First-principles data

According to r2SCAN meta-GGA, Co6CuAg (Pmm2) (at 5 GPa) has a longest distance from Co to its first shell of neighbours of 2.756 Å and a change in volume of -2.595 %.